DFT results

At the r²SCAN+rVV10 level, a neutral missing Bi atom (v_Bi) in Bi₂GeTe₄ (R-3m) (bismuth-rich environment) shows a formation energy before relaxation of 2.53 eV.

At the r²SCAN level, a neutral missing Nb atom (v_Nb) in Ti₃NbN₄ (Pm-3m) (niobium-rich environment) shows a formation energy before relaxation of 2.29 eV and a variation of the total magnetic moment of 0.0 Bohr magnetons.

According to r²SCAN+rVV10, a neutral missing Bi atom (v_Bi) in NaCl-type ScBi (bismuth-rich environment) has a formation energy before relaxation of 3.24 eV and a variation of the total magnetic moment of 0.0 Bohr magnetons.

According to r²SCAN, a neutral missing As atom (v_As) in Sr₂FeCrAsO₃ (P4/nmm) (arsenic-rich environment) has a formation energy before relaxation of 3.88 eV and a variation of the total magnetic moment of 1 Bohr magnetons.